Fe₂LuSi₂ (I4/mmm) by PBEsol -> unit-cell volume 140.1 Å³, number of atoms in the cell 10
MgTe₂Zn (P-4m2) by PBEsol -> unit-cell volume 122.0 Å³, number of formula units Z 1
ordered Ge₀.₇₅Sn₀.₂₅ (P-3m1) by PBEsol -> unit-cell volume (8 atoms) 205.0 Å³, volume per atom 25.63 Å³
Ca₂Ga₃Ru (R-3m) by PBEsol -> unit-cell volume (hexagonal axes, 18 atoms) 332.7 Å³
BaGePd (P2₁3) by PET-OMat-S (machine-learned potential) -> unit-cell volume 326.6 Å³, number of formula units Z 4
CoMoTaTi (Imm2) by EAM (force field) (remark: doubtful: it relaxed to a cell whose proportions differ from the given one's by over 8%) -> unit-cell volume (Z = 2) 125.3 Å³
cubic distrontium silicide (Fm-3m) by PBEsol -> unit-cell volume 433.4 Å³, number of formula units Z 4
MnOF₂·2H₂O (C2/m) by r2SCAN+rVV10 -> unit-cell volume (Z = 2) 169.4 Å³